| formula | symmetry | method | remark | maximum local moment m_max [Bohr magnetons] | magnetization [T] | E(lowest non-FM order) − E(FM) [meV per magnetic atom] |
|---|---|---|---|---|---|---|
| orthorhombic B2EuO4 | No. 56 | HSE06 | the magnetic order is undecided | 6.75 | 1.01 | 0.0 |